Calculated properties

Within r2SCAN meta-GGA, CsSrBiO3 (P-3m1) (temperature: 300) is found to have a highest principal lattice thermal conductivity (LTC) at 300 K from an r2SCAN phonon BTE calculation of 2.72 W m⁻¹ K⁻¹, a directionally averaged lattice thermal conductivity κ_l at 300 K for a monoisotopic composition (Peierls–Boltzmann equation, r2SCAN) of 2.29 W m⁻¹ K⁻¹, a four-phonon scattering fraction for heat-carrying modes at 300 K from the Boltzmann transport equation with r2SCAN of 10 % and a phonon mean free path at which the normalized cumulative κ_L reaches 0.5 (BTE with r2SCAN, T = 300 K) of 24.0 nm.
Within r2SCAN meta-GGA, marcasite-type RuP2 (Pnnm) is found to have a highest principal lattice thermal conductivity (LTC) at 300 K from an r2SCAN phonon BTE calculation of 41.26 W m⁻¹ K⁻¹, a phonon mean free path at which the normalized cumulative κ_L reaches 0.5 (BTE with r2SCAN, T = 300 K) of 82.0 nm and a directionally averaged lattice thermal conductivity κ_l at 300 K for a monoisotopic composition (Peierls–Boltzmann equation, r2SCAN) of 43.63 W m⁻¹ K⁻¹.
CaTh(PO4)2 (Pc) (temperature: 300) was studied in r2SCAN meta-GGA, where its highest principal lattice thermal conductivity (LTC) at 300 K from an r2SCAN phonon BTE calculation equals 3.14 W m⁻¹ K⁻¹, its directionally averaged lattice thermal conductivity κ_l at 300 K for a monoisotopic composition (Peierls–Boltzmann equation, r2SCAN) equals 2.45 W m⁻¹ K⁻¹, its four-phonon scattering fraction for heat-carrying modes at 300 K from the Boltzmann transport equation with r2SCAN equals 8 % and its phonon mean free path at which the normalized cumulative κ_L reaches 0.5 (BTE with r2SCAN, T = 300 K) equals 18.7 nm.